Calculated properties

r2SCAN meta-GGA gives Chevrel-phase Mo3Te4 a unit cell volume (hexagonal axes, Z = 6) of 1110 Å³ and a volume per atom of 26.42 Å³. r2SCAN meta-GGA gives MnCo5Ga4 [R-3m, No. 166] a volume of the conventional unit cell (hexagonal axes, Z = 3) of 350.4 Å³. r2SCAN meta-GGA gives Sc3SiSe2 [C2/c, No. 15] a volume of the unit cell of 493.7 Å³ and a number of atoms in the cell of 24. EAM (force field) predicts that WTa6 [Fmmm, No. 69] has a cell volume V of 493.8 Å³ and a number of formula units Z of 4. DFT (PBEsol) gives 2H-GaSb a volume of the conventional unit cell of 114.0 Å³, a number of atoms in the cell of 4 and a volume per atom of 28.50 Å³. r2SCAN meta-GGA gives PbScO2 [R-3m, No. 166] a unit cell volume (hexagonal axes) of 188.4 Å³ and a number of formula units Z of 3. PET-OMat-S (machine-learned potential) gives spinel Sc2CdSe4 a unit cell volume (56 atoms) of 1465 Å³. r2SCAN meta-GGA predicts that NiAuZn [P2_1/m, No. 11] has a volume of the unit cell of 82.98 Å³ and a number of formula units Z of 2. rev-vdW-DF2 predicts that ordered Sc0.5Ga0.5N [R-3m, No. 166] has a cell volume V (hexagonal axes, 12 atoms) of 126.7 Å³. PET-OMat-S (machine-learned potential) gives Ag2HfAs2 [P-3m1, No. 164] a unit cell volume (Z = 1) of 101.5 Å³. SOGGA predicts that TiV2Ru [Immm, No. 71] has a volume of the conventional unit cell of 108.3 Å³ and a number of formula units Z of 2. DFT (PBEsol) predicts that Ca3AsBr3 [Pm-3m, No. 221] has a conventional cell volume (7 atoms) of 201.5 Å³ and a volume per atom of 28.78 Å³.